Simulation summary

According to r2SCAN+U+rVV10, ordered TiI₁.₅Br₁.₅ (space group P6̄2m) has an electron band mass of 5.60 mₑ.